Task: estimate the AMSET without the carriers' screening of phonons (r²SCAN's bands fitted to HSE06's, with spin-orbit coupling) result for Au4WO5 (space group I-4) (temperature: 600, bands: hse06, carriers: holes, doping: 19).
Answer: AMSET thermopower at 600 K for 10¹⁹ cm⁻³ hole doping 533 μV K⁻¹